Within GGA-PBEsol, half-Heusler MgPtSb (+1% biaxial strain in the (110) plane, other dimensions held) (remark: without LO-TO splitting) is found to have a maximum zone-center phonon frequency (no LO-TO splitting) of 233 1/cm.
Within PET-OMat-S (machine-learned potential), Hf5In2N3 in R-3m, no. 166 (remark: without LO-TO splitting) is found to have a maximum zone-center phonon frequency (no LO-TO splitting) of 518 1/cm.
Within r²SCAN, Sr2PdNpO6 in C2/m is found to have a hole effective mass at 4 degrees from the crystallographic c direction of 1.5 m0, a hole mass along the b-axis of 3.0 m0 and a hole effective mass at 4° from the a* axis of 9.4 m0.
Cu2ZrSn in P6_3/mmc, no. 194 was studied in r²SCAN, where its formation energy from the elements equals -0.31 eV per atom.
Ba2PN3 in P-1, no. 2 (at 600 K) was studied in r²SCAN, where its grain-interior phonon thermal conductivity parallel to a at 100 nm grain size equals 0.82 W/m-K, its b-axis lattice thermal conductivity of a single 100 nm grain equals 1.0 W/m-K and its intragranular κ_lat along the c axis (grain size 100 nm) equals 1.0 W/m-K.
a Ni3N(0001)/TlInS2(0001) junction was studied in r2SCAN+rVV10, where its minimum distance across the interface d_min equals 2.56 Å and its potential step due to the interface dipole equals 1.86 eV.
Cs2KPaS4 in P2/m was studied in r2SCAN+rVV10, where its mean Cs Bader volume equals 38.6 Å³, its mean K Bader volume equals 20.5 Å³, its mean Pa Bader volume equals 19.5 Å³ and its mean S Bader volume equals 34.4 Å³.
HoMgNi2As2 in P6_3/mmc, no. 194 was studied in r²SCAN, where its bulk elastic modulus equals 102 GPa.